DFT results

| Compound | Symmetry | Case | Functional | Remark | Result |
|---|---|---|---|---|---|
| Pd2NiAl | Fm-3m | - | r²SCAN | - | Pd 4d electron count per atom (filled states) 9.4; band center ε_4d − EF of occupied Pd states -3.66 eV; Ni 3d electron count per atom (filled states) 8.9; band center ε_3d − EF of occupied Ni states -1.14 eV; Al 3p electron count per atom (filled states) 2.2; band center ε_3p − EF of occupied Al states -4.01 eV |
| C2/c LaNbO4(010) on I41/a BaMoO4(112) | - | - | r²SCAN+rVV10 | - | work of separation (WoS) 0.933 J/m²; shortest film–substrate distance 2.53 Å; interfacial dipole energy 0.201 eV |
| LaBi3S6 (lanthanum bismuth sulfide) | P2_1/m | - | r²SCAN + spin-orbit coupling | The undoped crystal's own electrons and holes change the coefficient by 10 μV/K or more up to 10¹⁸ per cm³ at 900 K, and the second set's often at heavier doping and lower temperature too. Those values hang on the gap, and on giving electrons and holes the same relaxation time. r2SCAN usually makes a gap too narrow. HSE06 gives these bands a gap of 1.32 eV | intrinsic carrier conc. (T = 600 K) 9.2e+15 per cm³; intrinsic carrier conc. (T = 900 K) 4.6e+17 per cm³ |
| Bi3SbAs2 | Cm | non-spin-polarized | r²SCAN | - | volume 30 A^3/atom |
| Sc3InO (scandium indium oxide) | Pm-3m | - | HSE06 | doubtful: it includes the strain energy of another functional's geometry | enthalpy of formation -1.5 eV per atom |
| UKO3I | P2_1/m | - | r²SCAN | - | b-axis electron effective mass 8.1 m_e |
| MgCd2Te3 (magnesium cadmium telluride) | Cc | calculated at 300 K | r²SCAN+rVV10 | - | Λ_median of heat-carrying phonons 170 nm; median vg of heat-carrying phonons 1.6 km/s; median τph (heat carriers) 96 ps |
| Ca2Ir | C2/m | - | r²SCAN | - | R at λ = 450 nm 43 %; R at λ = 550 nm 42 %; R at λ = 633 nm 46 %; R at λ = 650 nm 46 % |
| FeCoSb | F-43m | - | r²SCAN | - | magnetic moment per atom 1.3 μB/atom |
| BaCaAl4O8 (barium calcium aluminum oxide) | Imm2 | - | r²SCAN + spin-orbit coupling | - | r2SCAN band gap with spin-orbit coupling 5.35 eV |
| AgCd2GaS4 (silver cadmium gallium sulfide) | Pmn2_1 | calculated at 300 K | r²SCAN | - | frequency at 50% cumulative lattice thermal conductivity for 100 nm grains 33 cm^-1; frequency at 90% cumulative lattice thermal conductivity for 100 nm grains 90 cm^-1 |
| CsAgScCl6 (cesium silver scandium chloride) | C2 | - | r²SCAN+rVV10 | - | Nv at 300 K 1.9e+20 per cm³; valence-band separation Ev1 − Ev2 within the VBM spin channel 0.41 eV; energy distance to the opposite-spin VBM 0.33 eV |